DFT results

CsAu (space group P213); DFT-r2SCAN; unit-cell volume: 326.5 Å³; number of atoms in the cell: 8
NbWS4 (space group P2/m); BEEF-vdW; unit-cell volume: 121.9 Å³; number of formula units Z: 1
Ca2Hf7O16 (space group R-3); DFT-r2SCAN; unit cell volume (hexagonal axes): 913.5 Å³; number of atoms in the cell: 75
MnFeSi4 (space group I422); DFT-PBEsol; conventional cell volume (Z = 2): 146.5 Å³
Hf2VTaSi4 (space group Pmmm); PET-OMAD-S (machine-learned potential); unit-cell volume: 125.1 Å³; number of formula units Z: 1
LiIn (space group R-3m); MACE-MPA-0 (machine-learned potential); volume of the unit cell (hexagonal axes, Z = 3): 130.3 Å³
Nb2Au (space group I4/mcm); DFT-PBEsol; volume of the conventional unit cell: 215.2 Å³; number of atoms in the cell: 12
AlAc4Te3 (space group Pm-3m); r2SCAN+rVV10; unit cell volume (8 atoms): 298.6 Å³
Ca3RuO5 (space group P4/mbm); DFT-r2SCAN; unit-cell volume: 232.6 Å³; number of atoms in the cell: 18
CdAs2 (space group I4122); optB88-vdW; unit cell volume: 317.5 Å³; number of atoms in the cell: 12
PtSi3P2 (space group P1); DFT-PBE; cell volume (Z = 2): 208.6 Å³; volume per atom: 17.38 Å³
Tl2BiP2S7 (space group C2/c); r2SCAN+rVV10; unit cell volume (Z = 8): 2434 Å³
PbCaHfSnO6 (space group F-43m); SevenNet-0 (machine-learned potential); volume of the unit cell: 555.1 Å³; number of formula units Z: 4; volume per atom: 13.88 Å³
Sn6S (space group P-31c); GFN1-xTB (tight binding); cell volume V (14 atoms): 279.6 Å³
CoB2O4F (space group P32); PBE+U; unit cell volume (Z = 3): 247.9 Å³
TiCo2Ni (space group P4/mmm); MACE-MPA-0 (machine-learned potential); cell volume V: 47.04 Å³; number of formula units Z: 1; volume per atom: 11.76 Å³